Computed values

r2SCAN predicts that an isolated sheet of Sb2Se2Te (two layers, turned 180°, Se over Te) has a calculated E_g (direct) of 0.594 eV.

r2SCAN predicts that Ta4MoC5 (I4/m) has a density of 13.31 g/cm^3, a formation energy ΔE_cp relative to the most competing phases of 57 meV atom⁻¹, an E_coh of 8.08 eV per atom and an electronic DOS g(E_F) of 0.32 per eV per atom.

LDA predicts that TlSr (Pm-3m) has an electronic DOS in a window of about ±0.2 eV centered on the Fermi energy of 0.568 states/eV per atom and an average band velocity magnitude at E_F of 7.658 10⁵ m/s.

r2SCAN predicts that EuCu (Pm-3m) has a formation enthalpy of 0.0 eV per atom.

r²SCAN+rVV10 gives Hg2Ba (Imma) a density of 9.84 g/cm^3, a formation energy ΔE_cp relative to the most competing phases of -63 meV atom⁻¹, an E_coh of 1.84 eV per atom and an electronic DOS g(E_F) of 0.52 per eV per atom.

r2SCAN predicts that Hf2TiNbGe2 (P42/mmc) has a density of 9.97 g/cm^3, a formation energy ΔE_cp relative to the most competing phases of -7 meV atom⁻¹, an E_coh of 6.01 eV per atom and an electronic DOS g(E_F) of 0.65 per eV per atom.

PW91 gives ScGaAl2N4 (P-42m) (+2.4% biaxial strain in the (001) plane) a lowest ω_opt(Γ) (< 0 if imaginary) of 201.2 cm⁻¹.

r2SCAN predicts that Ga4Mo (F-43m) has a density of 7.46 g/cm^3, a formation energy ΔE_cp relative to the most competing phases of 169 meV atom⁻¹, an E_coh of 3.40 eV per atom and an electronic DOS g(E_F) of 0.24 per eV per atom.

r2SCAN predicts that FeO2 (I-42d) has a current spin polarization along the optimal direction of 0.0 %, a largest altermagnetic splitting between spin-up and spin-down bands of 0.10 eV and an E(lowest non-altermagnetic order) − E(lowest altermagnetic order) of 101.5 meV per magnetic atom.

HSE06 predicts that Cu3NaS2 (P2_1/m) has a calculated smallest direct gap of 2.17 eV.

r2SCAN predicts that Pd3Te2 (Cmcm) has a formation enthalpy of -0.3 eV per atom.

r2SCAN predicts that Hg3IrTm4 (P4/mmm) has a density of 13.40 g/cm^3, a formation energy ΔE_cp relative to the most competing phases of 13 meV atom⁻¹ and an electronic DOS g(E_F) of 0.51 per eV per atom.